First-principles data

Cu₂In₂SiS₆ [Cc]
functional: r2SCAN+SOC
remark: The undoped crystal's own electrons and holes change the coefficient by 10 μV/K or more up to 10¹⁸ per cm³ at 600 K and up to 10¹⁹ at 900 K, and the second set's often at heavier doping and lower temperature too. Those values, of which some even have their sign reversed, hang on the gap, and on giving electrons and holes the same relaxation time. r2SCAN usually makes a gap too narrow. HSE06 gives these bands a gap of 1.69 eV
undoped Seebeck coefficient at 600 K: -561 uV/K
undoped Seebeck coefficient at 900 K: -392 uV/K

Tl₂Al₃P₃S₃ [Pmm2]
functional: N12-SX
calculated band gap: 1.7 eV